## (001) tetragonal AgIn2AsTe2 surface (I-4m2)
r2SCAN+rVV10 results
remark: may be polar
surface energy σ: 0.90 J/m²

## BaY3Ru (Pmma), (001) surface, 6.6 Å film
HISS results
remark: doubtful: it includes the strain energy of another functional's geometry
surface energy σ: 0.55 J/m²

## (010) double perovskite La2ZnRhO6 surface, d_slab = 11.3 Å
PET-OMat-S (machine-learned potential) results
surface energy σ: 1.05 J/m²

## (101) orthorhombic YCo4B2C surface (Cmmm)
r²SCAN results
surface energy σ: 2.08 J/m²

## Ni7Ge4 (Imm2), (011) surface, no spin
r²SCAN results
surface energy σ: 1.62 J/m²

## (111) monoclinic Al(NO3)3·6H2O surface (C2/c)
r²SCAN results
surface energy σ: 0.22 J/m²

## (100) tetragonal Ti2Co2In surface (P4/mbm), d_slab = 10.5 Å
r2SCAN+rVV10 results
remark: doubtful: it includes the strain energy of another functional's geometry
surface energy σ: 2.22 J/m²

## (010) orthorhombic ScWB4 surface (Pbam)
r²SCAN results
surface energy σ: 2.91 J/m²

## (001) orthorhombic Hf4Ta2TlPbB8 surface (Imm2)
r²SCAN results
surface energy σ: 0.51 J/m²

## (100) monoclinic tin(IV) selenide surface (P2_1/c)
r2SCAN+rVV10 results
surface energy σ: 0.13 J/m²

## (10-13) hexagonal MnPtGa surface
r²SCAN results
surface energy σ: 1.33 J/m²

## (10-11) rhombohedral ZrNbFe3Rh surface (R3m)
r²SCAN results
surface energy σ: 2.43 J/m²